Simulation summary

[HSE06] Ca2MnO4, (010) film, about 14 Å thick (on the ordered crystal's own axes), with Pb for the outermost Ca: VBM depth below vacuum = 5.8 eV
[r2SCAN] (110) Ca₂ZrTiGe₂O₁₀ surface in P-1, outermost layer O, subsurface O, O, O and Ca₂ZrTiGe₂O₂, from the bulk band edges: VBM depth below vacuum = 7.4 eV
[r2SCAN+rVV10] lithium indium zirconium sulfide LiInZr₂S₆ in I4₁/amd, (001) surface: VBM depth below vacuum = 6.3 eV
[r2SCAN+rVV10] PbIn2Te2Se2 in Cccm, (011) surface: VBM depth below vacuum = 6.1 eV
[r2SCAN] KCu2(SO4)2(OH)2 in C2/m, (001) surface, ending in half a plane of KO2 over S, from the bulk band edges: VBM depth below vacuum = 6.7 eV
[HSE06] (10-12) LaScTeO₆ surface in P-31c, outermost layer O, subsurface 2 O, from the bulk band edges: VBM depth below vacuum = 8.1 eV
[r2SCAN] (001) CuAlGeSe₄ surface in I-4, outermost layer half a plane of Al, subsurface 2 Se, from the bulk band edges: VBM depth below vacuum = 5.7 eV
[HISS] strontium silver phosphide SrAgP in P6₃/mmc, (11-20) surface, 6.5 Å slab: VBM depth below vacuum = 4.4 eV
[r2SCAN] magnesium tin fluoride MgSn₂F₆ in P2₁/c, (011) surface, outermost layer F, subsurface F and Sn, from the bulk band edges: VBM depth below vacuum = 6.5 eV
[r2SCAN] sodium aluminum telluride NaAlTe₂ in C2, (101) surface: VBM depth below vacuum = 4.9 eV
[r2SCAN] gasparite-(La) (LaAsO₄), (010) surface, outermost layer half a plane of O, subsurface O, from the bulk band edges: VBM depth below vacuum = 7.6 eV
[r2SCAN+U+rVV10] (11-1) C₄H₈K₂N₄NiO₁₀ surface in P2₁/c, outermost layer K (out of KHO), subsurface O (out of CHON), half a plane of C₂O₂, H₂O₂, ON, KHO, C, CHN (out of CHON), HO (out of KHO) and HO, from the bulk band edges: VBM depth below vacuum = 4.8 eV
[HSE06] barium strontium titanium oxide BaSrTi₂O₆ in P4/mmm, (001) surface, outermost layer TiO₂, subsurface SrO, from the bulk band edges: VBM depth below vacuum = 7.2 eV
[HSE06] (100) melilite-type Sr₂MgSi₂O₇ surface, outermost layer O, subsurface Sr, from the bulk band edges: VBM depth below vacuum = 8.2 eV
[r2SCAN+rVV10] HgZn2Te3 in Cc, (010) surface: VBM depth below vacuum = 5.3 eV
[HSE06] CsNiI3 in P63/mmc, (10-11) surface, ending in half a plane of I over CsI, from the bulk band edges: VBM depth below vacuum = 6.4 eV